Calculated properties

- Lu12 Nb1 O48 Y11 in P1, No. 1: r²SCAN unit cell volume (Z = 1) 894.2 Å³
- AuZn3 in Pm-3m: PET-OMAD-S (machine-learned potential) unit cell volume 58.09 Å³, number of atoms in the cell 4
- Ge1 Np1 Si1 in Cc, No. 9: r²SCAN unit cell volume 245.8 Å³, number of formula units Z 4
- Al2 Bi3 Ga1 in Pmn2₁, No. 31: GGA-PBEsol unit cell volume 383.5 Å³, number of atoms in the cell 12, volume per atom 31.95 Å³
- Mg2BiI in I-42d: r²SCAN+rVV10 unit cell volume 588.0 Å³, number of formula units Z 4
- lead(II) zirconate in Amm2, No. 38: GGA-PBEsol unit cell volume 144.6 Å³, number of atoms in the cell 10, volume per atom 14.46 Å³
- Mg4Rh4PbSi3 in I4mm: r²SCAN+SOC unit cell volume (Z = 2) 415.1 Å³, volume per atom 17.30 Å³
- La4 O9 S3 Ti3 in P4/nmm, No. 129: r²SCANh unit cell volume (Z = 2) 618.3 Å³
- Ca6 Hf1 O8 in Fm3̄m, No. 225: r²SCAN unit cell volume 865.3 Å³, number of formula units Z 4
- Ga1 P4 Si2 Zn1 in P1, No. 1: r²SCAN+rVV10 unit cell volume (Z = 8) 1236 Å³
- YScSi2O7 in C2: GGA-PBEsol unit cell volume 267.3 Å³, number of atoms in the cell 22
- Ge2 Si3 Sn1 in Imm2, No. 44: GGA-PBEsol unit cell volume (Z = 2) 276.8 Å³
- SrMnSb2 in P4/nmm: LDA unit cell volume 201.1 Å³, number of atoms in the cell 8
- Sb3 Sn1 Ti4 in P6₃/mmc, No. 194: r²SCAN unit cell volume (Z = 2) 354.1 Å³
- F1 Na1 O2 Se1 in P2₁/m, No. 11: HSE unit cell volume 155.2 Å³, number of atoms in the cell 10, volume per atom 15.52 Å³
- C40 vanadium disilicide: GGA-PBEsol unit cell volume (Z = 3) 112.0 Å³
- RbMg(CO3)F in P-62m: r²SCAN unit cell volume (Z = 3) 277.0 Å³
- H1 I1 Te1 Zr1 in R3m, No. 160: rVV10 unit cell volume (hexagonal axes, 12 atoms) 282.2 Å³, volume per atom 23.52 Å³
- Lu1 Se2 Tl1 in R3̄m, No. 166: GGA-PBEsol unit cell volume (hexagonal axes, 12 atoms) 320.7 Å³, volume per atom 26.72 Å³
- I6 K3 O18 Tl1 in P1̄, No. 2: r²SCAN unit cell volume 477.4 Å³, number of formula units Z 1
- SrZrN2 in R-3m: PET-OMat-S+D3(BJ) (machine-learned potential) unit cell volume (hexagonal axes) 172.4 Å³, number of formula units Z 3
- As1 In4 P2 Sb1 in P3m1, No. 156: CHGNet 0.3.0 (machine-learned potential) unit cell volume 234.6 Å³, number of formula units Z 1, volume per atom 29.32 Å³
- Gd1 Ir1 Os1 in Imma, No. 74: r²SCAN unit cell volume 217.4 Å³, number of atoms in the cell 12
- Hf2 Si6 Ta1 in C222, No. 21: rMS-RPBEl unit cell volume 277.6 Å³, number of atoms in the cell 18